Simulation summary

r2SCAN+U run on Mg3FeO4 (space group No. 12) finished: magnetic moment per formula unit = 0.00 μB
r2SCAN run on Na8HfGe4Se12 (space group P2) finished: total magnetic moment per formula unit = 0.00 μB
r2SCAN+U run on CuCo(PO4)2 (space group P21/m) finished: total spin moment per formula unit = 0.00 μB
r2SCAN+U run on Fe(HF2)F2 (space group Cc) finished: magnetic moment = 0.00 μB/formula unit
r2SCAN run on Zr3TiFe2Al6 (space group No. 160) (remark: doubtful; another spin order may be lower) finished: total spin moment = 3.02 μB/formula unit
r2SCAN run on Ca2HoSbO6 (space group No. 7) (remark: 4f moments left out) finished: total spin moment per formula unit = 0.00 μB
optB86b-vdW run on Tl3TaS4 (space group I-43m) finished: net magnetic moment per f.u. = 0.00 μ_B
r2SCAN+rVV10 run on MgAl3C2N (space group No. 194) finished: total spin moment per formula unit = 0.00 μB
PBE+U run on K5FeO4 (space group Pmmn) (remark: another spin order may be lower) finished: total magnetic moment = 5.0 μB per formula unit
LDA run on Mn2HgSn (space group No. 47) finished: net magnetic moment = 0.00 μB/formula unit
PBEsol run on MnPt4 (space group I4/m) (remark: not the ground state) finished: magnetic moment = 4.13 μB per formula unit
r2SCAN run on Ruddlesden–Popper Sr4Ru3O10 (space group No. 64) finished: magnetic moment = 6.00 μB/formula unit
PBE+U run on Mn6SbFeO12 (space group No. 8) (remark: another spin order may be lower) finished: total spin moment = 29.0 μB/formula unit
r2SCAN+U run on Y5Fe2O12 (space group No. 5) finished: total magnetic moment = 7.00 μB per formula unit
LDA run on Fe5S4 (space group No. 87) (remark: another spin order may be lower) finished: total spin moment = 14.54 μB/formula unit
r2SCAN+rVV10 run on NbS2ICl (space group No. 2) finished: total magnetic moment = 0.00 μB per formula unit
r2SCAN run on Ni2IrPt2 (space group P63/mmc) (remark: the magnetic order is undecided) finished: net magnetic moment per f.u. = 0.00 μ_B
BLYP run on SrIr2O6 (space group No. 162) (remark: other calculations of this phase find no net moment) finished: total magnetic moment = 0.62 μB per formula unit
HSEsol run on rhombohedral BaTiO3 (space group R3m) finished: magnetic moment = 0.00 μB per formula unit
r2SCAN+rVV10 run on Cr2CuAs2 (space group P4/nmm) finished: total spin moment per formula unit = 0.00 μB
r2SCAN+rVV10 run on Tl2ThTe3 (space group No. 11) finished: net magnetic moment = 0.00 μB per formula unit
PBEsol run on NpFe2 (space group No. 227) finished: magnetic moment = 0.93 μB/formula unit
PBE+U run on Na2ZnMnF7 (space group No. 74) (remark: another spin order may be lower) finished: net magnetic moment = 4.00 μB/formula unit
r2SCAN run on Zn5OS4 (space group No. 82) finished: total spin moment = 0.00 μB/formula unit
r2SCAN run on Cs5Na24 (space group No. 217) finished: magnetic moment = 0.00 μB per formula unit
r2SCAN run on zircon (ZrSiO4) finished: total magnetic moment = 0.00 μB/formula unit
r2SCAN run on SrEuRh4As4 (space group No. 123) finished: total magnetic moment = 0.00 μB/formula unit
r2SCAN+U run on GaV2O5 (space group No. 2) finished: magnetic moment = 0.00 μB/formula unit
HISS run on UIrAl (space group No. 189) (remark: other calculations of this phase find no net moment) finished: net magnetic moment = 2.18 μB per formula unit
r2SCAN run on K2Na3B3 (space group P-3m1) finished: net moment per formula unit = 0.00 μB
r2SCAN run on MgFeCo2 (space group Fm-3m) finished: net moment per formula unit = 5.4 μB
revTPSS run on PtIn (space group No. 12) finished: net moment = 0.00 μB/formula unit